DFT results

Na<sub>3</sub>GaCr<sub>2</sub>O<sub>6</sub> (space group C2/m) was studied in r2SCAN + SOC, where its magnetocrystalline anisotropy constant equals 0.23 MJ/m³ and its MAE equals 0.087 meV per magnetic atom.
Ti2VAl (space group Cmcm) was studied in r2SCAN + SOC, where its magnetocrystalline anisotropy constant equals 0.021 MJ/m³, its MAE equals 0.0085 meV per magnetic atom, its μ₀H_K equals 0.16 T, its magnetic hardness parameter equals 0.48, its upper limit of the energy product equals 23 kJ/m³ and its spin-only magnetisation equals 0.34 T.
Ni<sub>4</sub>Ir<sub>2</sub>GaSi (space group P-4m2) was studied in r2SCAN + SOC, where its magnetocrystalline anisotropy constant equals 2.63 MJ/m³, its MAE equals 0.79 meV per magnetic atom, its μ₀H_K equals 20 T, its magnetic hardness parameter equals 5.53, its upper limit of the energy product equals 21 kJ/m³ and its spin-only magnetisation equals 0.33 T.
Within r2SCAN + SOC, LaCrTeO<sub>6</sub> (space group P-31c) is found to have a magnetocrystalline anisotropy constant of 0.056 MJ/m³ and a MAE of 0.042 meV per magnetic atom.